Simulation summary

1. Na4PbSi2Te6 [C2]: r²SCAN shifted to the HSE06 gap with spin–orbit coupling static refractive index n(0) 2.76, high-frequency dielectric constant 7.61, n(589 nm) 3.34, optical anisotropy Δn in the long-wavelength limit 0.238, Δn(589 nm) 0.403, direct-transition absorption onset at α = 1 × 10⁴ cm⁻¹ 2.16 eV
2. Ru2VO4F2 [Pnnm]: r²SCAN+U largest atomic magnetic moment 1.41 μB, J_s 0.00 T, absolute value of the spin polarization at E_F 0.00 %, magnetic energy difference ΔE = E_other − E_FM (lowest-energy other order) -21.9 meV per magnetic atom
3. ZnCo2F6 [P-31m]: r²SCAN+U effective mass of electrons 0.67 m₀
4. Ca2Cu5Ga5 [Pmmm]: DFT-r2SCAN per-atom electron population of the occupied Cu(3d) states 9.7, mean energy of the filled copper 3d states measured from the Fermi level -3.43 eV, per-atom electron population of the occupied Ga(4s) states 1.3, mean energy of the filled gallium 4s states measured from the Fermi level -6.82 eV, per-atom electron population of the occupied Ga(4p) states 2.7, mean energy of the filled gallium 4p states measured from the Fermi level -3.47 eV
5. SrS(100) [Fm-3m] on an AuI(001) [P42/ncm] substrate: r²SCAN+rVV10 work per unit area to separate the interface into two free surfaces 0.272 J m⁻², d_min (film–substrate) 3.84 Å, interface dipole potential -0.110 eV
6. lead titanate (PbTiO3) [P21/m]: DFT-r2SCAN largest ω_LO among the polar modes 868 1/cm
7. Nb2PdPt3 [Pmm2]: DFT-r2SCAN Nb 4d partial density of states at the Fermi level per eV per Nb atom 0.87, Pd 4d partial density of states at the Fermi level per eV per Pd atom 0.25, Pt 5d partial density of states at the Fermi level per eV per Pt atom 0.29
8. PdTeI [P42/mmc]: PBEsol with spin–orbit coupling superconducting gap Δ 0.062 meV, London magnetic penetration depth 63 nm, SC coherence length (ξ) 1600 nm, electronic heat capacity coefficient renormalised by electron-phonon coupling 3.5 mJ/(K² mol of formula units), D(E_F) including both spins 0.34 per eV per atom, plasma frequency ω_p 3.8 eV
9. LaSe on β-Ga2O3(001): DFT-r2SCAN interface energy -1.51 J m⁻²
10. NaAlPo2 [I4/mcm]: SCAN+rVV10 hole effective mass (harmonic mean over directions) 0.389 m₀
11. RbKNaBr3 [P21/m]: r²SCAN+rVV10 effective mass of electrons 0.39 m₀
12. Sr2CuAu4Al3 [P-4m2]: DFT-r2SCAN (remark: metallic, and in good metals electrons carry most of the heat) K/μ 4.32, P-wave velocity V_P 3.50 km s⁻¹, transverse acoustic velocity 1.47 km s⁻¹, average elastic wave velocity v_m 1.66 km s⁻¹, Debye temperature T_D 180 K, minimum lattice thermal conductivity 0.47 W/mK
13. Ca3Si8P14 [P21/c], Si monovacancy, site multiplicity 4, Wyckoff letter e, coordinates 0.08 0.19 0.46: r²SCAN with HSE06 band edges (remark: further charges may be stable) 0–0 transition energy for electron capture starting from charge state +1 1.37 eV, E_rel (e⁻ capture at q = +1) 0.25 eV, mean energy of the phonons coupled to electron capture by a center of charge +1 35 meV, S (Huang–Rhys, lower bound) for e⁻ capture at q = +1 7.0, classical nonradiative multiphonon (NMP) barrier for electron capture in charge state +1 1.29 eV, PL peak position for radiative electron capture by the +1 charge state 1.13 eV
14. YAgOTe [P4/nmm]: r²SCAN with spin–orbit coupling S_a (undoped, 900 K) 566 uV/K, undoped thermopower at 900 K with ∇T along c -890 uV/K
15. Y4Ni3Ir [Pmm2]: DFT-r2SCAN shortest Ni–Ni distance 2.44 Å, nearest-neighbour Ni–Ir distance 2.57 Å, nearest-neighbour Y–Ni distance 2.87 Å, nearest-neighbour Y–Ir distance 2.90 Å
16. Ti6Pt7Al16 [Fm-3m]: DFT-r2SCAN real dielectric function ε_1(633 nm) 7.7, absorptive part ε_2 of the complex permittivity for 633 nm light 27
17. ordered Mg0.25Cd0.75S [R3m]: DFT-r2SCAN (remark: without LO-TO splitting) top zone-centre optical mode 367 1/cm
18. V2TcFe [Fm-3m]: G0W0 from r²SCAN hot-electron lifetime at 2 eV (G0W0) 5.0 fs, inelastic mean free path of electrons at 2 eV from one-shot GW 1.0 nm, inelastic mean free path of electrons at 5 eV from one-shot GW 1.1 nm, hot-hole lifetime at 2 eV (G0W0) 8.2 fs, hole IMFP at 2 eV (G0W0) 2.6 nm
19. VRh8 [I4/mmm]: GFN1-xTB (tight binding) atomic volume 13 Å³ per atom
20. Sc3PtGaAl2Ge2 [Amm2]: DFT-r2SCAN Fermi-level density of states g(E_F) in the presence of SOC 0.46 per eV per atom
21. Ba3AlF9 [Pnma], Y at the Ba position, Wyckoff site 4c, atomic coordinates 0.17, 0.25, 0.54: DFT-HSE06 (+/-) thermodynamic transition level above the valence band edge 8.05 eV, (+/-) thermodynamic transition level below the conduction band edge 0.90 eV, (-/2-) thermodynamic transition level above the valence band edge 8.50 eV, (-/2-) thermodynamic transition level below the conduction band edge 0.45 eV, (2-/3-) thermodynamic transition level above the valence band edge 8.73 eV, (2-/3-) thermodynamic transition level below the conduction band edge 0.22 eV
22. ZrSeS/MoSSe heterobilayer: r²SCAN+rVV10 interlayer adhesion energy 15.6 meV/Å^2, interfacial distance 3.45 Å, interface dipole energy 0.0711 eV
23. LaTiN2 (001) [Pmmn]: DFT-r2SCAN surface energy γ 1.2 J m⁻²
24. CaInMo2O8 [I-4]: DFT-HSE06 computed band gap 1.8 eV